Calculated properties

## LiBiO3 (space group P21/c, monoclinic)
PET-MAD-S 1.6 (machine-learned potential) results
volume of the unit cell (Z = 8): 538.3 Å³

## CaLaPd2As2 (space group P-3m1, trigonal)
PBEsol results
volume of the conventional unit cell (6 atoms): 127.2 Å³

## 2H-WSe2 (space group P63/mmc)
r2SCAN+D3 results
cell volume V: 123.1 Å³
number of atoms in the cell: 6
volume per atom: 20.52 Å³

## Nb3Pd (space group Cmmm)
r²SCAN results
unit cell volume: 136.7 Å³
number of atoms in the cell: 8

## LiFe3OsO8 (space group Cm, monoclinic)
r²SCAN results
cell volume (Z = 2): 298.2 Å³
volume per atom: 11.47 Å³

## CaLa2CrO6 (space group R-3, rhombohedral)
MACE-MPA-0 (machine-learned potential) results
volume of the unit cell (hexagonal axes): 406.7 Å³
number of atoms in the cell: 30

## 1T-TiTe2 (space group P-3m1)
rev-vdW-DF2 results
unit cell volume (3 atoms): 79.62 Å³

## Zn10GeSi8As16Te4 (space group I-4, tetragonal)
r2SCANh results
conventional cell volume: 1774 Å³
number of atoms in the cell: 78
volume per atom: 22.75 Å³

## K4Co3FeO8 (space group P-4, tetragonal)
r2SCAN+U results
unit cell volume (Z = 1): 240.2 Å³
volume per atom: 15.01 Å³

## Cr2Sn2S5 (space group P2/c, monoclinic)
r2SCAN+rVV10 results
conventional cell volume (Z = 2): 374.6 Å³

## BN (space group F-43m)
SCAN results
unit cell volume (Z = 4): 46.94 Å³

## Rb2Sn2O3 (space group R-3m, rhombohedral)
PBEsol results
unit cell volume (hexagonal axes): 481.3 Å³
number of atoms in the cell: 21

## Tb4Y12As15Te (space group Im-3m, cubic)
r2SCAN+rVV10 results
conventional cell volume (Z = 2): 1584 Å³

## Cd4Te3S (space group Pmm2)
r2SCAN+rVV10 results
conventional cell volume: 255.4 Å³
number of formula units Z: 1

## Ta3Nb3C2B4 (space group P-3m1, trigonal)
r²SCAN results
unit cell volume: 141.8 Å³
number of formula units Z: 1

## BaAg2F4 (space group Pnma, orthorhombic)
r²SCAN results
conventional cell volume: 451.4 Å³
number of formula units Z: 4

## LuScNb2Si2 (space group P4mm, tetragonal)
r²SCAN results
unit-cell volume (Z = 1): 115.1 Å³

## La8RuSn2 (space group C2/m, monoclinic)
r²SCAN results
unit cell volume: 691.7 Å³
number of atoms in the cell: 22

## CaAu2 (space group Imma, orthorhombic)
r²SCAN results
unit-cell volume (12 atoms): 268.3 Å³

## V3W5 (space group Im-3m, cubic)
optB86b-vdW results
unit cell volume: 237.1 Å³
number of atoms in the cell: 16

## V3ReS8 (space group Pmm2, orthorhombic)
PBE+D3(BJ) results
cell volume V: 197.6 Å³
number of atoms in the cell: 12
volume per atom: 16.47 Å³

## YbSbO3 (space group R-3, rhombohedral)
r²SCAN results
cell volume V (hexagonal axes, 30 atoms): 452.7 Å³

## Nb3Mo (space group C2/m, monoclinic)
PET-OMAD-S (machine-learned potential) results
unit cell volume (8 atoms): 135.4 Å³

## GeSe (space group Pmc21, orthorhombic)
optB86b-vdW results
conventional cell volume (Z = 12): 571.9 Å³
volume per atom: 23.83 Å³